Within DFT (r2SCAN), Ni<sub>3</sub>Ge<sub>2</sub> in Pmma, No. 51 is found to have a lowest mode Grüneisen parameter among Γ-point phonons above 50 cm⁻¹ of 0.71, a mode Grüneisen parameter of the highest-frequency zone-center phonon of 1.95, a pressure coefficient of the highest zone-center phonon frequency of 3.70 cm⁻¹ per GPa, a frequency of the highest optical mode at q = 0 neglecting LO–TO splitting of 331 cm^-1, a pressure-induced shift rate of the highest-frequency Raman peak of 2.90 cm⁻¹ per GPa and a bulk modulus B under hydrostatic conditions of 174 GPa.